First-principles data

Crystal  Symmetry  Case  Functional  Remark  Result
NaLi2PbF8  P2/m  -  r2SCAN meta-GGA  -  magnetic moment 0.08 Bohr magnetons per atom
HfTiVSe6  Cm, no. 8  -  r2SCAN+D3(BJ)  -  average DOS within approximately ±0.2 eV of the Fermi level 0.387 states/eV per atom; spin polarisation near the Fermi level 61.83 %; largest local magnetic moment (spin contribution) 1.477 μ_B
K4AgPu3O12  Im-3m, no. 229  -  r2SCAN meta-GGA  -  magnetic moment 0.00 Bohr magnetons per atom
Gd2O2BrCl  P4mm  -  HSE06 hybrid DFT  -  calculated band gap 5.96 eV
Cmcm ZrSi2(001) on Ia-3 Y2O3(110)  -  -  r2SCAN+rVV10  -  shortest interfacial contact distance 1.78 Å; interface dipole Δ 2.58 eV
NaCrHfTe4  Cm, no. 8  spins ferromagnetic  r2SCAN meta-GGA  -  formation energy -0.84 eV atom⁻¹
NaSrCd2GeBi  P2_1/m, no. 11  -  r2SCAN meta-GGA  -  bulk modulus 39 GPa
glassy La0.8Zr0.13Hf0.07Ox  -  -  r2SCAN meta-GGA  a learned potential made the glass  ε(0) 26.8
Pd14AuSn  Amm2, no. 38  -  r2SCAN meta-GGA  -  ωp 3.58 eV; RMS Fermi velocity 2.54 ×10⁵ m/s; ρ·λ 12.0 ×10⁻¹⁶ Ω m²; ωp,min 2.87 eV; maximum plasma energy ħω_p 3.99 eV; electrical resistivity times electron mean free path (ρ·λ) for transport along the best axis 9.65 ×10⁻¹⁶ Ω m²
HfS2  P6_3/mmc, no. 194  cerium atom occupying a hafnium lattice site, in the growth that favours it most  r2SCAN+rVV10 with HSE06 band edges  -  midgap formation energy 1.22 eV
β-Cs2SO4  -  missing oxygen atom, site 4c at 0.44 0.25 0.59  HSE06 hybrid DFT  further charges may be stable; From another starting structure this defect rearranged the whole cell, so a lower form exists, its energies are upper limits, and its levels may be wrong  (+1/0) charge transition level above the VBM 1.87 eV; (+1/0) charge transition level below the CBM 5.15 eV
LiAg2IrF8  P2/m, no. 10  Mössbauer signal from 193Ir nuclei  r2SCAN+rVV10  -  Ir IS vs. Ir metal -1.55 mm/s
HoMoB4  Pbam, no. 55  missing holmium atom  r2SCAN with HSE06 band edges  further charges may be stable; 4f levels left out  (-2/-3) charge transition level above the VBM 0.48 eV; (-2/-3) charge transition level below the CBM 0.03 eV
Si2SeS3  Cm, no. 8  missing selenium atom  r2SCAN+rVV10 with HSE06 band edges  -  ZPL position for hole capture by a center of charge -1 3.20 eV; average vibrational quantum for hole capture by a center of charge -1 33 meV; free-to-bound emission peak (radiative hole capture, initial q = -1) 2.50 eV
CeOs2B2  Fddd, no. 70  -  r2SCAN meta-GGA  -  fractional change in magnetic moment per fractional change in volume 7.90; bulk modulus −V(∂P/∂V) 186 GPa
SnTeSe  Pnma, no. 62  -  r2SCAN+rVV10  -  D(EF) with spin-orbit interaction 0.14 per eV per atom
OsTc2O8  P-3m1, no. 164  -  r2SCAN+rVV10  -  E_above_hull 92 meV atom⁻¹; energy of cohesion 5.37 eV atom⁻¹; density ρ 5.51 g/cc; energy of formation including the spin-orbit interaction -1.316 eV atom⁻¹
Sn3Te4  R-3m, no. 166  -  optB86b-vdW  -  formation energy -0.23 eV atom⁻¹
RaPrCuS3  Pnma, no. 62  -  r2SCAN+rVV10  -  elastic shear modulus 23 GPa; Young's modulus (Y) 60 GPa
K8H3Cl4F  R-3m  -  r2SCAN+SOC  -  valence-band spin-splitting energy 0.00 meV; α (VB spin splitting) 0.00 eV Å; conduction-band spin splitting 0.00 meV; spin-splitting coefficient α for conduction electrons 0.00 eV Å
MgZnSeS  R3m  Zn vacancy, in the growth that favours it most  r2SCAN with HSE06 band edges  further charges may be stable  formation energy at the VBM for charge state +3 1.86 eV; formation energy at the VBM for charge state +2 1.50 eV; formation energy at the VBM for charge state 0 2.62 eV; formation energy at the VBM for charge state -1 3.05 eV; formation energy at the VBM for charge state -2 4.59 eV
YScZnGa  F-43m, no. 216  (1 1 1) surface, Zn termination above Sc  r2SCAN meta-GGA  -  WF 3.98 eV
In2TiS5  P-1  -  r2SCAN+rVV10  -  mean atomic volume 22.2 Å³ per atom
Sc6CoRh5  Cmmm, no. 65  -  r2SCAN meta-GGA  -  bulk modulus 141 GPa
Sr2TaN3  Cmcm  -  r2SCAN meta-GGA  -  energy offset between the first and second valence bands 0.37 eV
WOF4  I4, no. 79  -  r2SCAN+rVV10 and r2SCAN  -  Fröhlich polaron constant α of conduction electrons 5.90; average ħω_LO 63 meV
Zn7S3Te4  Imm2, no. 44  -  Stillinger-Weber (force field)  -  lowest optical phonon frequency at Γ (imaginary shown as negative) 44.37 cm⁻¹
CsEuS2  P6_3/mmc, no. 194  -  HISS  -  magnetic moment 1.50 Bohr magnetons per atom
Sr2Au3ZnIn4  P-4m2, no. 115  -  r2SCAN meta-GGA  -  ε″ (interband, 0.5 eV) 51; ε″ (interband, 0.75 eV) 27; ε″ (interband, 1 eV) 28; ε″ (interband, 1.25 eV) 20; ε″ (interband, 1.5 eV) 18; ε″ (interband, 2 eV) 17
TlVO2(SO4)·3H2O  P2_1, no. 4  -  r2SCAN meta-GGA  signs depend on the cell's orientation  SHG tensor component d16 3.76 pm/V; SHG tensor component d22 1.55 pm/V; SHG tensor component d23 0.53 pm/V; SHG tensor component d14 -0.10 pm/V
Na3Ba3AsP2  P-62m  -  r2SCAN+SOC  -  r2SCAN+SOC band gap 1.24 eV
SrCa2MgAu4  R-3m, no. 166  -  r2SCAN meta-GGA  -  mean Sr Bader volume 19.3 Å³; mean Ca Bader volume 13.6 Å³; mean Mg Bader volume 7.1 Å³; mean Au Bader volume 33.8 Å³